Computed values

K6Bi2O [C2/c, monoclinic]
functional: r²SCAN+rVV10
V/N: 34 Å³/atom